Simulation summary

tetragonal Fe2MgSr4O6S2 (P-4m2, tetragonal) by r2SCAN meta-GGA => root-mean-square displacement of Sr along one axis at 0 K 0.040 Å, root-mean-square displacement of Mg along one axis at 0 K 0.057 Å, root-mean-square displacement of Fe along one axis at 0 K 0.038 Å, root-mean-square displacement of O along one axis at 0 K 0.059 Å, root-mean-square displacement of S along one axis at 0 K 0.054 Å
rhombohedral W3Lu2Ba6O18 (R-3m, rhombohedral) by r2SCAN meta-GGA => root-mean-square displacement of Ba along one axis at 0 K 0.037 Å, root-mean-square displacement of Lu along one axis at 0 K 0.028 Å, root-mean-square displacement of W along one axis at 0 K 0.026 Å, root-mean-square displacement of O along one axis at 0 K 0.061 Å